With r²SCAN, we obtain for Sr2PCl (R-3m) a volume of the conventional unit cell (hexagonal axes, Z = 3) of 361.1 Å³.

Calculations on Er4CoSi12 (Im-3m) with GGA-PBE yield a volume of the conventional unit cell (Z = 2) of 558.3 Å³ and a volume per atom of 16.42 Å³.

With r²SCAN, we obtain for the strontium niobium oxide SrNb7O9 (P4/mmm) a volume of the conventional unit cell (17 atoms) of 216.2 Å³.

With HSE06, we obtain for the Co-Rh-Al compound Co2RhAl3 (P4/mmm) a volume of the conventional unit cell of 72.10 Å³, a number of atoms in the cell of 6 and a volume per atom of 12.02 Å³.

Calculations on Au (Cmmm) with r2SCAN+rVV10 yield a volume of the conventional unit cell (64 atoms) of 1198 Å³.

With vdW-DF-cx, we obtain for In2B3N5 (Fmm2) a volume of the conventional unit cell (Z = 4) of 451.8 Å³.

Calculations on the strontium zinc germanide SrZn2Ge2 (I4/mmm) with r²SCAN yield a volume of the conventional unit cell (Z = 2) of 202.9 Å³ and a volume per atom of 20.29 Å³.

Calculations on Sc2SiTe (Cmcm) with r²SCAN yield a volume of the conventional unit cell (Z = 4) of 353.8 Å³ and a volume per atom of 22.11 Å³.

With r2SCAN+D3(BJ), we obtain for the scandium ruthenium silicide Sc3Ru2Si (P4/mmm) a volume of the conventional unit cell (Z = 1) of 98.30 Å³.

With MACE-MPA-0 (machine-learned potential), we obtain for SiO2 (P6222) a volume of the conventional unit cell (9 atoms) of 125.9 Å³.

Calculations on rock-salt CdO with r²SCAN yield a volume of the conventional unit cell (Z = 4) of 104.2 Å³.

With r2SCAN+rVV10, we obtain for the yttrium scandium zirconium phosphide Y2Sc2ZrP3 (P4/nmm) a volume of the conventional unit cell (80 atoms) of 1776 Å³.

Calculations on the magnesium zinc oxide Mg3Zn4O7 (Imm2) with MACE-MPA-0+D3(BJ) (machine-learned potential) yield a volume of the conventional unit cell (28 atoms) of 336.5 Å³ and a volume per atom of 12.02 Å³.

Calculations on the Ag-Cu-Al compound Ag4CuAl5 (P-6m2) with vdW-DF-C09 yield a volume of the conventional unit cell of 159.0 Å³ and a number of formula units Z of 1.

With MACE-MPA-0 (machine-learned potential), we obtain for the ruthenium silver oxide RuAgO3 (Pmmm) a volume of the conventional unit cell (Z = 1) of 61.94 Å³.

Calculations on Cs4KCuO2S (P4/mmm) with SCAN+rVV10 yield a volume of the conventional unit cell of 297.2 Å³ and a number of formula units Z of 1.

Calculations on CsB3O5 (P212121) with rev-vdW-DF2 yield a volume of the conventional unit cell of 485.3 Å³ and a number of formula units Z of 4.

With HSE06, we obtain for Ti3NbC2 (R-3m) a volume of the conventional unit cell (hexagonal axes, Z = 6) of 477.4 Å³.

Calculations on the zirconium telluride ZrTe2 (R-3m) with LDA yield a volume of the conventional unit cell (hexagonal axes, Z = 3) of 264.2 Å³ and a volume per atom of 29.35 Å³.

Calculations on Ru2Si (Fm-3m) with MS-B86bl yield a volume of the conventional unit cell of 174.5 Å³ and a number of atoms in the cell of 12.

Calculations on δ-Y2S3 with revTPSS yield a volume of the conventional unit cell of 714.9 Å³ and a number of formula units Z of 6.

Calculations on ordered CaSe0.5Te0.5 (R-3m) with LDA yield a volume of the conventional unit cell (hexagonal axes, 12 atoms) of 325.3 Å³.

With optB86b-vdW, we obtain for HgSO4 (Pmn21) a volume of the conventional unit cell of 155.6 Å³, a number of formula units Z of 2 and a volume per atom of 12.97 Å³.

Calculations on CeTaNb2C4 (R-3m) with r²SCAN yield a volume of the conventional unit cell (hexagonal axes) of 296.4 Å³ and a number of atoms in the cell of 24.